At the r2SCAN level, ZnRh5Ca2As2 (P4/mbm) shows a calculated band gap of 0.0 eV. At the r2SCAN level, AcSr2NaTe2Se2 (P2/m) shows a static dielectric constant of 14. According to r2SCAN, In8IrSr2 (P4/mmm) has a color coordinate L* of 89, a CIE 1976 a* coordinate of -2, a b* of 4 and a C* value in CIELAB color space of 5. According to r2SCAN, Al3Au2Sr (C2/m) has an elastic tensor component C44 of 49.1 GPa, an elastic tensor component C55 of 34.8 GPa, an elastic tensor component C66 of 43.6 GPa, an elastic tensor component C15 of -1.1 GPa, an elastic tensor component C25 of 3.3 GPa and an elastic tensor component C35 of -5.7 GPa. At the PBEsol level, YSiGe (P6/mmm) (3 + 3 superlattice) shows a heat of formation of -0.6 eV per atom. At the r2SCAN level, PdMnGe (P-62m) shows a log-log slope of magnetic moment versus volume of 0.55 and a bulk modulus of elasticity of 115 GPa. At the r2SCAN+U level, MnScO3 (P63cm) (at 300 K) shows a lattice thermal conductivity (κl) along [100] of 7.4 W/m-K, a lattice thermal conductivity along the b axis of 7.4 W/m-K and a lattice thermal conductivity along the c axis of 12 W/m-K. According to HSE06 with spin–orbit coupling, holes in Bi4SeS5 (C2/m) has a thermoelectric power (TEP) at 300 K with doping of 1e+18 per cubic centimetre of 580 μV/K, a thermoelectric power (TEP) at 300 K with doping of 1e+19 per cubic centimetre of 384 μV/K, a thermoelectric power (TEP) at 300 K with doping of 1e+20 per cubic centimetre of 208 μV/K and a thermoelectric power (TEP) at 300 K with doping of 1e+21 per cubic centimetre of 95 μV/K. At the r2SCAN level, Na3Mn3CrS8 (R-3m) shows a plasma frequency ωp of 1.90 eV, an RMS Fermi velocity of 3.07 ×10⁵ m/s, an electrical resistivity times electron MFP of 45.1 ×10⁻¹⁶ Ω m², a lowest plasma frequency ωp of 0.95 eV, a maximum plasma frequency of 2.23 eV and a resistivity–mean free path product along the best axis of 33.6 ×10⁻¹⁶ Ω m². According to r2SCAN+rVV10, C11H8CdClN3S (P-1) has a shear elastic modulus of 6.7 GPa, a Young modulus of 17.7 GPa, a Poisson's ratio of 0.32, a ρ_calc of 2.07 g/cm3, a bulk modulus of elasticity of 14.3 GPa and a universal elastic anisotropy (AU) of 5.2. At the r2SCAN level, Ti2AuAl (P4/mmm) shows a log-log slope of magnetic moment versus volume of 0.33 and a bulk modulus of elasticity of 137 GPa. According to r2SCAN, NbTi2CrN4 (R3m) has a magnetic moment per atom of 0.3 Bohr magnetons per atom. At the HSE06 level, ZnRh2Ge (Fm-3m) shows a calculated band gap of 0.0 eV. According to HSE06 with spin–orbit coupling, holes in VLiCs2O4 (Cmc2_1) (remark: The holes are so heavy that they may hop rather than move in bands, which the calculation assumes) has a thermoelectric power (TEP) at 600 K with doping of 1e+18 per cubic centimetre of 822 μV/K, a thermoelectric power (TEP) at 600 K with doping of 1e+19 per cubic centimetre of 623 μV/K, a thermoelectric power (TEP) at 600 K with doping of 1e+20 per cubic centimetre of 425 μV/K and a thermoelectric power (TEP) at 600 K with doping of 1e+21 per cubic centimetre of 226 μV/K. According to r2SCAN+U, TiNi2O4(210) (Fd-3m) has a γ_surf of 1.7 J/m². According to r2SCAN, ordered Ga0.5Al1.5O3 (P2_1/m) has a mean atomic volume of 10 A^3/atom. According to LDA, Mg6ZnAl (Amm2) has a mean density of states in a window of roughly ±0.2 eV centred on EF of 0.362 states/eV per atom. According to rev-vdW-DF2, WTi2Se6 (P-6m2) has a mean density of states in a window of roughly ±0.2 eV centred on EF of 0.282 states/eV per atom. At the r2SCAN shifted to the HSE06 gap level, Cd2K6O5 (Cm) shows a calculated blueshift of the absorption onset from the bandgap of 0.13 eV, a photon energy at which the direct absorption coefficient reaches 10 μm⁻¹ of 3.46 eV, an α_dir(589 nm) of 0.00 per μm and a theoretical maximum power conversion efficiency of a 0.5 μm thick solar cell from direct absorption of 10.9 %. At the r2SCAN+rVV10 level, LaSrSe2 (P4/mmm) shows a heat of formation of -2.3 eV per atom. At the LAK level, ZrWC (P-62m) shows a mean density of states in a window of roughly ±0.2 eV centred on EF of 0.711 states/eV per atom. At the DD-RSH-CAM level, a phosphorus-site vacancy in MgSiP2 (Pna2_1) (at (0.1, 0.15, 0.4), Wyckoff 4a) (remark: further charges may be stable) shows an acceptor ionization energy (0/-) of 1.64 eV and a transition level ε(0/-) measured down from the CBM of 1.08 eV. At the HSE06 level, substitutional lithium on the strontium site in MgCaSrSbAs (Cmc2_1) shows an acceptor ionization energy (0/-) of 0.05 eV and a transition level ε(0/-) measured down from the CBM of 1.51 eV. At the r2SCAN with HSE06 band edges level, a cadmium-site vacancy in GaCdON (Pca2_1) (equilibrated with the crystal's decomposition phases) shows a defect formation energy at the valence band maximum (q = +4) of 3.19 eV, a defect formation energy at the valence band maximum (q = -1) of 4.65 eV and a defect formation energy at the valence band maximum (q = -2) of 6.27 eV.